KAuThTe3 (Cmcm) by r²SCAN+rVV10 → band centre from the valence band top (filled shells, Th 5f) -1.31 eV, electrons per atom (filled shells, Te 5s) 1.7, band centre from the valence band top (filled shells, Te 5s) -10.80 eV, electrons per atom (filled shells, Te 5p) 4.6, band centre from the valence band top (filled shells, Te 5p) -2.26 eV
Cs2MnSiSe4 (Fddd) by r²SCAN+rVV10 → band centre from the valence band top (filled shells, Se 4p) -2.25 eV
RbBaYCl6 (P-31c) by r²SCAN+rVV10 → band centre from the valence band top (filled shells, Cl 3p) -0.93 eV
skutterudite Co2Sn3Se3 by r2SCAN → band centre from the valence band top (filled shells, Se 4p) -3.74 eV